Calculated properties

Compound & Symmetry & System & Theory & Remark & Result \\
\hline
Mg$_{5}$MoRh$_{6}$ & Immm & - & r²SCAN & - & unscreened plasma energy of free electrons 3.92 eV; least unscreened plasma energy over polarisations 3.24 eV; lowest plasmon 15.28 eV; sunlight absorbed by an opaque piece 39 %; daylight through a 10 nm film 16 %; width of hyperbolic range 0.00 eV \\
BaCuBr5 & C2/c & - & r²SCAN+rVV10 & - & volume 28.6 Å³ per atom \\
LiNiAsO$_{4}$ & Imma & - & HSE & - & largest atomic moment 1.72 μB; magnetisation 0.00 T; lead of parallel spins over the best other order -9 meV per magnetic atom \\
2H-SnS2 & P-3m1 & interstitial Sn & HSE & further charges may be stable & transition level above valence band (+4/+3) 0.70 eV; transition level below conduction band (+4/+3) 1.70 eV; transition level above valence band (+3/+2) 0.72 eV; transition level below conduction band (+3/+2) 1.68 eV; transition level above valence band (+2/0) 1.90 eV; transition level below conduction band (+2/0) 0.50 eV \\
Y$_{16}$Mo$_{15}$PoO$_{48}$ & P$\bar{1}$ & - & r²SCAN+U & - & largest atomic moment 1.72 μB; magnetisation 0.05 T; lead of parallel spins over the best other order -51 meV per magnetic atom \\
Ac6MgGe2S14 & P3 & - & r²SCAN+rVV10 & - & volume 25.4 Å³ per atom \\
Cu4SnP10 & R3m & (01-12) surface, ending in half a plane of CuP2 over Cu2P2 and, on the other side, ending in half a plane of CuP2 over Sn & r²SCAN & - & mean surface energy 1.01 J/m²; mean tensile surface stress averaged over directions 0.2 N/m \\
spinel MnSc$_{2}$Se$_{4}$ & - & - & r²SCAN and PBEsol+U & - & highest polar longitudinal frequency 298 cm-1 \\